Calculated properties

crystal; symmetry; case; method; atomic volume [Å3/atom]
Co4NbTi2Ge4; #71; biaxially strained by +0.75% in the (010) plane; DFT-r2SCAN; 13.6
Mo6W5V; #71; -; DFT-r2SCAN; 15.6
Ti2HgC; #166; -; AM05; 14.2
Mo2Ta2CN; #164; -; WC; 12.9